Simulation summary

- rhombohedral TlBiTe2 (10-14)/cubic Si (110): r2SCAN+rVV10 separation work 1.22 J m⁻², closest atomic contact across the interface 2.54 Å, dipole potential step across the interface -0.843 eV
- La3BiO2 (I4/mmm): r2SCAN meta-GGA absorptive part of the interband relative permittivity at 0.5 eV 21, absorptive part of the interband relative permittivity at 0.75 eV 22, absorptive part of the interband relative permittivity at 1 eV 13, absorptive part of the interband relative permittivity at 1.25 eV 7.4, absorptive part of the interband relative permittivity at 1.5 eV 4.5, absorptive part of the interband relative permittivity at 2 eV 2.8
- defect chalcopyrite CdAl2Te4, Cd-on-Al antisite defect (Cd_Al), Wyckoff 2c, x = 0, y = 0.5, z = 0.25: r2SCAN+rVV10 with HSE06 band edges (remark: further charges may be stable) emission bandwidth at 300 K for electron capture by a center of charge 0 0.28 eV
- C6H16N2O6 (#4): r2SCAN+rVV10 C46 -1.8 GPa
- hexagonal Ta2N (#162), evaluated at temperature T = 600 K: r2SCAN meta-GGA (remark: metallic, and in good metals electrons carry most of the heat; by r2SCAN, their part is 25 W/(m K) at 300 K; the lattice part leaves out scattering by electrons, so may be too high) lattice contribution to the thermal conductivity parallel to a 18 W/m·K, LTC along the b-axis 18 W/m·K, LTC along the c-axis 13 W/m·K
- orthorhombic SiP (#36), O atom occupying a P lattice site (O_P), Wyckoff position 4a (0, 0.11, 0.35): r2SCAN+rVV10 with HSE06 band edges zero-phonon line for electron capture in charge state 0 1.02 eV, lattice relaxation energy for electron capture by the 0 charge state 0.59 eV, mean phonon energy of the q → q − 1 electron-capture transition with q = 0 25 meV, lower bound on the Huang–Rhys factor S for electron capture in charge state 0 23.4, classical energy barrier to non-radiative electron capture by the defect in charge state 0 0.08 eV, PL band maximum ħω_max for radiative capture of a CBM electron in charge state 0 0.43 eV
- Mg4TiZn5 (#123): r2SCAN meta-GGA DOS at the Fermi level 0.38 per eV per atom
- ZrNb2As (#63): r2SCAN meta-GGA bulk modulus B0 163 GPa
- Ba2Sr3Si7 (10-10) surface (#189): r2SCAN meta-GGA surface energy γ 0.77 J m⁻²
- MoO3 (#173): r2SCAN meta-GGA (remark: signs depend on the cell's orientation) nonlinear optical coefficient d33 39.0 pm/V, nonlinear optical coefficient d31 25.2 pm/V
- SnNSe (#14): r2SCAN+rVV10 band-gap shift per unit pressure 1.7 meV/GPa, calculated slope of Eg versus the natural logarithm of volume -0.02 eV, calculated slope of the minimum direct gap vs. ln(V/V0) -0.30 eV, bulk modulus 10.5 GPa
- Bi2Pd5Te6Br2 (#164): r2SCAN+rVV10 E_f -0.35 eV per atom
- monoclinic ZnWO4 (010)/monoclinic NiWO4 (010): r2SCAN+rVV10 separation work 1.19 J m⁻², closest atomic contact across the interface 2.25 Å, dipole potential step across the interface -0.210 eV
- IrAg2CuAl4 (#156), uniaxial [11-20] strain of -1.6%: PET-MAD-S 1.6 (machine-learned potential) (remark: without LO-TO splitting) highest-frequency Γ mode without LO–TO splitting 378 1/cm
- Hf3Ti2C5 (#12): OFR2 density of states within about 0.4 eV of the Fermi energy 0.149 states/eV per atom
- ScRh2B3 (Cmcm): r2SCAN meta-GGA bare intraband plasma frequency ħω_p 3.56 eV, lowest of the three principal unscreened plasma energies 1.74 eV, lowest bulk plasmon energy 21.12 eV, solar energy absorption of an opaque layer 46 %, light transmittance τv of a 10 nm layer 22 %, spectral extent of optical hyperbolicity 0.00 eV